Within r2SCAN meta-GGA, a random mixed crystal of Cu2MgSiSe3S in Pmn21 is found to have a mixing enthalpy of 5.1 meV/atom, an enthalpic interaction parameter of 0.055 eV per shared site, a density of 4.42 g/cc and an excess volume over the linear Vegard interpolation between end members of -0.1 %.
Within r2SCAN meta-GGA, a random mixed crystal of ScxTi1−xN (x = 0.233) in Fm-3m is found to have a mixing enthalpy of 11.7 meV/atom, an enthalpic interaction parameter of 0.131 eV per shared site, a density of 5.15 g/cc and an excess volume over the linear Vegard interpolation between end members of -0.4 %.
A random mixed crystal of Ag2.25Cu0.75PS4 in Pmn21 was studied in r2SCAN meta-GGA, where its mixing enthalpy equals 11.8 meV/atom, its enthalpic interaction parameter equals 0.167 eV per shared site, its density equals 4.60 g/cc and its excess volume over the linear Vegard interpolation between end members equals -0.3 %.
A random mixed crystal of PbxBa1−xS (x = 0.255) in Fm-3m was studied in r2SCAN+rVV10, where its mixing enthalpy equals 9.9 meV/atom, its enthalpic interaction parameter equals 0.105 eV per shared site, its density equals 5.00 g/cc and its excess volume over the linear Vegard interpolation between end members equals 0.5 %.